Calculated properties

When Cs5Mn3O6 (I-42d, No. 122) is calculated with r²SCAN (remark: another spin order may be lower), the magnetic moment is 14.0 μB per formula unit.